Simulation summary

Compound & Space group & Case & Theory & Remark & Result \\
\hline
HfScSn & P4/nmm & - & DFT (r2SCAN) & - & density of states within about 0.2 eV of the Fermi level 0.571 states/eV per atom \\
pyrite-type nickel disulfide & - & - & DFT (r2SCAN) & - & distance to the next valence band of its spin 0.19 eV \\
HZO & Pc & silicon substituting for hafnium paired with tantalum substituting for hafnium, chemically ordered alloy & DFT (r2SCAN) & some electrons of Si_Hf–Ta_Hf(-2) may be the host's own; some electrons of Si_Hf–Ta_Hf(-4) may be the host's own; Si_Hf–Ta_Hf(-4) may not be converged & transition level above valence band (-2/-4) 4.49 eV \\
NiO$_2$Zn & R-3m & for T = 300 K & r2SCAN+U & - & median free path (heat carriers) 34 nm; median speed (heat carriers) 3.4 km/s; median lifetime (heat carriers) 8.3 ps \\
Cu$_2$MgSnTe$_4$ & I-42m & nitrogen substituting for tellurium & DD-RSH-CAM & - & transition level above valence band (0/-1) 0.06 eV; transition level below conduction band (0/-1) 1.11 eV \\
IrLa$_6$Ni$_2$ & P2$_1$/c & - & DFT (r2SCAN) & - & mean Bader basin volume (La) 30.5 Å³; mean Bader basin volume (Ni) 28.4 Å³; mean Bader basin volume (Ir) 32.0 Å³ \\
Cd$_3$HgTe$_4$ & P-43m & electrons & r2SCAN+SOC & The undoped crystal's own electrons and holes change the coefficient by 10 μV/K or more up to 10¹⁸ per cm³ at 900 K, and the second set's often at heavier doping and lower temperature too. Those values hang on the gap, and on giving electrons and holes the same relaxation time. r2SCAN usually makes a gap too narrow. HSE06 gives these bands a gap of 0.82 eV & highest power factor over relaxation time (with a coefficient of at least 100 microvolt per K, 300 K) 0.87 ×10¹⁰ W/(m K² s); highest power factor over relaxation time (with a coefficient of at least 100 microvolt per K, 600 K) 2.5 ×10¹⁰ W/(m K² s); highest power factor over relaxation time (with a coefficient of at least 100 microvolt per K, 900 K) 5.8 ×10¹⁰ W/(m K² s) \\
C$_{17}$H$_{13}$N$_3$O & P-1 & - & r2SCAN+rVV10 & - & energy above hull 252 meV/atom; cohesive energy 5.25 eV/atom; density 1.40 g/cm³ \\